formula & space group & theory & E(VB) − E(VB−1) [eV] \\
\hline
TiCu$_3$CsSe$_4$ & P2$_1$/m, monoclinic & r²SCAN+rVV10 & 0.01 \\